Computed values

compound; symmetry; functional; heat of formation [eV atom⁻¹]
Ca24BiCo5O36; P-3; r²SCAN+U; -2.68